First-principles data

Compound & Space group & Functional & Result \\
\hline
orthorhombic CH2B3N3 & Pmm2 & r2SCAN+rVV10 & volume of the conventional unit cell 146.7 Å³; number of atoms in the cell 18 \\
anatase-type ZrO2 & I4_1/amd & PET-OMat-S+D3(BJ) (machine-learned potential) & cell volume V 172.6 Å³; number of atoms in the cell 12 \\
Ga2Se2Te & I41md & BLYP & unit cell volume (Z = 4) 666.4 Å³; volume per atom 33.32 Å³ \\
claudetite (As2O3) & P21/c & BEEF-vdW & volume of the conventional unit cell 377.6 Å³; number of atoms in the cell 20 \\
orthorhombic BaSrTiSnO6 & Pmmm & GGA-PBE & unit cell volume (10 atoms) 134.3 Å³ \\
spinel CdAl2O4 & Fd-3m & r2SCAN+D3(BJ) & unit-cell volume 584.5 Å³; number of atoms in the cell 56 \\
Pb2SnTiO6 & I4mm & AM05 & volume of the unit cell 262.2 Å³; number of atoms in the cell 20 \\
GdPd2In & Fm-3m & PET-OMat-S (machine-learned potential) & conventional cell volume (Z = 4) 321.7 Å³ \\
orthorhombic KAu3Sn3 & Pmmn & PET-OMAD-S (machine-learned potential) & unit cell volume (14 atoms) 330.8 Å³ \\
rock salt SnP & - & GGA-PBEsol & cell volume V (Z = 4) 167.7 Å³; volume per atom 20.96 Å³ \\
rhombohedral InSnTe & R-3m & r2SCAN+rVV10 & unit cell volume (hexagonal axes) 647.5 Å³; number of atoms in the cell 18 \\
orthorhombic HfNbB4 & Immm & r2SCAN meta-GGA & volume of the unit cell (12 atoms) 114.6 Å³ \\
orthorhombic Mn2Fe3Ga3 & Pmmm & r2SCAN meta-GGA & unit cell volume (Z = 1) 103.5 Å³; volume per atom 12.94 Å³ \\
CuNiF5 & Immm & r2SCAN+U & conventional cell volume 167.6 Å³; number of atoms in the cell 14 \\
rhombohedral CdZnSeTe & R3m & GGA-PBEsol & conventional cell volume (hexagonal axes) 334.3 Å³; number of formula units Z 3; volume per atom 27.86 Å³ \\
cubic Zr6Fe16Si7 & Fm-3m & GGA-PBE & unit-cell volume (Z = 4) 1499 Å³; volume per atom 12.92 Å³ \\
rock salt GaAs & Fm-3m & GGA-PBE & conventional cell volume (Z = 4) 161.7 Å³; volume per atom 20.22 Å³ \\
half-Heusler LiZnP & - & GGA-PBE & unit cell volume (Z = 4) 190.5 Å³ \\
AsH3 & R3m & r2SCAN meta-GGA & unit cell volume (hexagonal axes, 12 atoms) 229.0 Å³ \\
orthorhombic Y2Ga3Al3 & Pmmm & MS-PBEl & unit cell volume 153.7 Å³; number of formula units Z 1 \\
Y4NbTe5 & I4/m & r2SCAN meta-GGA & unit cell volume 571.2 Å³; number of atoms in the cell 20 \\
monoclinic Ba4Cu3TeO12 & C2/m & r2SCAN meta-GGA & conventional cell volume 536.8 Å³; number of formula units Z 2 \\
RbAgC2N2 & R-3m & DFT-LDA & cell volume (hexagonal axes, Z = 3) 418.8 Å³ \\
tetragonal Ti3Fe2In & P4/mmm & r2SCAN+rVV10 & unit cell volume 88.36 Å³; number of atoms in the cell 6 \\